Calculated properties

Cu₃PtPd₄ (Immm, no. 71)
functional: r²SCAN
ħω_p (intraband, unscreened): 4.30 eV
lowest of the three principal unscreened plasma energies: 3.29 eV
−Re(ε)/Im(ε) at a wavelength of 633 nm: 0.71
solar-weighted absorptance of an optically thick sample: 29 %
luminous transmittance T_lum for a 10 nm thin film: 25 %
hyperbolic bandwidth: 0.00 eV

RuSr₂BaO₅ (Immm, no. 71)
functional: r²SCAN
E_form: -2.48 eV per atom

Sn₂OH₂ (C2/m, no. 12), with the lattice vectors of Sn₂OF₂
functional: rVV10
lowest optical-branch frequency at the BZ center (negative for an imaginary mode): 42.39 cm-1

TeSe (Fm-3m)
functional: r2SCAN+rVV10
ε′(633 nm): -36
optical dielectric constant (imaginary part, 633 nm): 2.8